Within DFT-r2SCAN, Ca₂PdAg₃ in #8 is found to have a convex hull distance ΔE_hull of 33 meV/atom, a cohesive energy of the solid of 3.18 eV/atom, an electronic DOS g(E_F) of 0.34 per eV per atom, a band value of the electronic specific heat coefficient of 4.74 mJ/(mol K²) and a volumetric mass density of 6.36 g/cm^3. CoTaTe₂ in #156 was studied in r2SCAN+rVV10, where its lattice vibrational entropy at 50 K equals 15.6 J/(mol K), its lattice vibrational entropy at 100 K equals 49.6 J/(mol K), its lattice vibrational entropy at 200 K equals 103.6 J/(mol K), its lattice vibrational entropy at 298 K equals 140.4 J/(mol K), its lattice vibrational entropy at 600 K equals 208.0 J/(mol K) and its lattice vibrational entropy at 1000 K equals 258.4 J/(mol K). Sr₂AgGaN in #11 was studied in DFT-r2SCAN, where its convex hull distance ΔE_hull equals 79 meV/atom, its cohesive energy of the solid equals 3.33 eV/atom, its electronic DOS g(E_F) equals 0.44 per eV per atom, its band value of the electronic specific heat coefficient equals 5.15 mJ/(mol K²) and its volumetric mass density equals 5.03 g/cm^3. Within DFT-r2SCAN, AgCu₃F₉ in #11 is found to have a convex hull distance ΔE_hull of 9 meV/atom, a cohesive energy of the solid of 3.39 eV/atom, an electronic DOS g(E_F) of 0.17 per eV per atom, a band value of the electronic specific heat coefficient of 5.3 mJ/(mol K²) and a volumetric mass density of 4.99 g/cm^3. Within r2SCAN+rVV10, harmonic, at constant volume, CuAlTeSe in I212121 is found to have a C_V(298 K) from r2SCAN harmonic phonons of 92.8 J/(mol K). Within DFT-r2SCAN, HfSi₂O₆ in #15 is found to have an isochoric heat capacity C_V at T = 50 K of 19.8 J/(mol K), an isochoric heat capacity C_V at T = 100 K of 53.1 J/(mol K), an isochoric heat capacity C_V at T = 200 K of 108.0 J/(mol K), an isochoric heat capacity C_V at T = 298 K of 144.0 J/(mol K), an isochoric heat capacity C_V at T = 600 K of 193.5 J/(mol K) and an isochoric heat capacity C_V at T = 1000 K of 211.5 J/(mol K). Within r2SCAN+rVV10, BaLaAuSe2S in Cmcm is found to have a lattice vibrational entropy at 50 K of 51.0 J/(mol K), a lattice vibrational entropy at 100 K of 115.8 J/(mol K), a lattice vibrational entropy at 200 K of 205.2 J/(mol K), a lattice vibrational entropy at 298 K of 261.6 J/(mol K), a lattice vibrational entropy at 600 K of 364.2 J/(mol K) and a lattice vibrational entropy at 1000 K of 440.4 J/(mol K). Within PBEsol+DMFT, Hf2ZrTiN2 in Amm2 is found to have a linear specific heat coefficient γ of 7.620 mJ/(mol K²). Sr₂Pd₃CuGe₄ in #115 was studied in DFT-r2SCAN, where its convex hull distance ΔE_hull equals 37 meV/atom, its cohesive energy of the solid equals 4.14 eV/atom, its electronic DOS g(E_F) equals 0.44 per eV per atom, its band value of the electronic specific heat coefficient equals 10.3 mJ/(mol K²) and its volumetric mass density equals 7.22 g/cm^3. K2PaF7 in C2/c was studied in DFT-r2SCAN, where its lattice vibrational entropy at 50 K equals 32 J/(mol K), its lattice vibrational entropy at 100 K equals 95 J/(mol K), its lattice vibrational entropy at 200 K equals 207 J/(mol K), its lattice vibrational entropy at 298 K equals 291 J/(mol K), its lattice vibrational entropy at 600 K equals 454 J/(mol K) and its lattice vibrational entropy at 1000 K equals 579 J/(mol K). WC-type niobium nitride (NbN) in #187 (5 GPa) was studied in DFT-r2SCAN, where its minimum optical phonon frequency ω_min at the Γ point (imaginary modes negative) equals 533.2 cm^-1, its linear CTE α_avg (300 K) equals 3.909 ppm/°C, its α_⊥c(300 K) equals 4.080 ppm/°C, its linear thermal expansivity along c at room temperature equals 3.569 ppm/°C, its Grüneisen coefficient at a temperature of 300 K equals 1.477 and its isobaric heat capacity C_p at room temperature equals 36.24 J/(mol K). Experiment gives NbN (cubic, Fm-3m) at ambient pressure a linear thermal expansion coefficient of 10.1 10⁻⁶/K (293 to 1273 K). Experiment gives NbN (fcc, Fm-3m) at ambient pressure a linear thermal expansion coefficient of 10.1 10⁻⁶/K. Experiment gives NbN (phase not stated) at ambient pressure a linear thermal expansion coefficient of 10.1 10⁻⁶/K (293 to 543 K) and a heat capacity of 43.35 J/(mol K) (298 K). LuBi₃O₆ in #148 was studied in r2SCAN, harmonic, at constant volume, where its C_V(298 K) from r2SCAN harmonic phonons equals 211 J/(mol K). Within PBEsol+DMFT, Ta₅Fe₄Cu in #123 (lattice parameters set to Hf₅Fe₄Cu values) is found to have a linear specific heat coefficient γ of 91.87 mJ/(mol K²). V₄CrRh in #65 was studied in DFT-r2SCAN, where its convex hull distance ΔE_hull equals 48 meV/atom, its cohesive energy of the solid equals 4.81 eV/atom, its electronic DOS g(E_F) equals 0.57 per eV per atom, its band value of the electronic specific heat coefficient equals 8.10 mJ/(mol K²) and its volumetric mass density equals 7.65 g/cm^3. Within DFT-r2SCAN, ZrRh₆Al₅ in #65 is found to have a convex hull distance ΔE_hull of 28 meV/atom, a cohesive energy of the solid of 5.79 eV/atom, an electronic DOS g(E_F) of 0.29 per eV per atom, a band value of the electronic specific heat coefficient of 8.0 mJ/(mol K²) and a volumetric mass density of 8.32 g/cm^3. BaSr₂Ca₆ in #187 was studied in DFT-r2SCAN, where its convex hull distance ΔE_hull equals 56 meV/atom, its cohesive energy of the solid equals 1.96 eV/atom, its electronic DOS g(E_F) equals 0.73 per eV per atom, its band value of the electronic specific heat coefficient equals 15.57 mJ/(mol K²) and its volumetric mass density equals 2.09 g/cm^3. cobalt monoboride (CoB) in #141 was studied in DFT-r2SCAN, where its convex hull distance ΔE_hull equals 36 meV/atom, its cohesive energy of the solid equals 5.71 eV/atom, its electronic DOS g(E_F) equals 0.38 per eV per atom, its band value of the electronic specific heat coefficient equals 1.78 mJ/(mol K²) and its volumetric mass density equals 7.55 g/cm^3. Measurements on CoB (Pnma) find a Sommerfeld coefficient of 0.66 mJ/(mol K²) and a density of 7.25 g/cm³ (291 K). Within DFT-r2SCAN, BaLaZnNbO₆ in #1 is found to have an isochoric heat capacity C_V at T = 50 K of 44 J/(mol K), an isochoric heat capacity C_V at T = 100 K of 103 J/(mol K), an isochoric heat capacity C_V at T = 200 K of 173 J/(mol K), an isochoric heat capacity C_V at T = 298 K of 206 J/(mol K), an isochoric heat capacity C_V at T = 600 K of 236 J/(mol K) and an isochoric heat capacity C_V at T = 1000 K of 244 J/(mol K). Fe₄Ni₃PtSi₁₆ in #123 was studied in r2SCAN, quasi-harmonic to first order, at constant pressure, with the electrons' part, if any, where its C_P (r²SCAN, T = 300 K) equals 526 J/(mol K). Within DFT-r2SCAN, NiAs-type PtSn in P63/mmc is found to have a lattice vibrational entropy at 50 K of 12.6 J/(mol K), a lattice vibrational entropy at 100 K of 34.4 J/(mol K), a lattice vibrational entropy at 200 K of 64.6 J/(mol K), a lattice vibrational entropy at 298 K of 83.8 J/(mol K), a lattice vibrational entropy at 600 K of 118.0 J/(mol K) and a lattice vibrational entropy at 1000 K of 143.4 J/(mol K). Mg₃RhCu₂ in #123 was studied in DFT-r2SCAN, where its convex hull distance ΔE_hull equals 58 meV/atom, its cohesive energy of the solid equals 3.28 eV/atom, its electronic DOS g(E_F) equals 0.31 per eV per atom, its band value of the electronic specific heat coefficient equals 4.44 mJ/(mol K²) and its volumetric mass density equals 5.56 g/cm^3. Within r2SCAN+rVV10, amorphous Hf51Zr25Al14Ti10 oxide (remark: a learned potential made the glass) is found to have a phonon entropy at room temperature of 2.24 k_B per atom and a phonon zero-point energy of 71.4 meV/atom. Within DFT-r2SCAN, EuRhSi₃ in #107 is found to have a convex hull distance ΔE_hull of 0.0 meV/atom, a cohesive energy of the solid of 5.07 eV/atom, an electronic DOS g(E_F) of 0.44 per eV per atom, a band value of the electronic specific heat coefficient of 5.15 mJ/(mol K²) and a volumetric mass density of 6.46 g/cm^3. Bi₆AuO₁₂ in #148 was studied in DFT-r2SCAN, where its convex hull distance ΔE_hull equals 103 meV/atom, its cohesive energy of the solid equals 3.66 eV/atom, its electronic DOS g(E_F) equals 0.47 per eV per atom, its band value of the electronic specific heat coefficient equals 20.9 mJ/(mol K²), its volumetric mass density equals 9.51 g/cm^3 and its formation energy with SOC equals -0.830 eV/atom.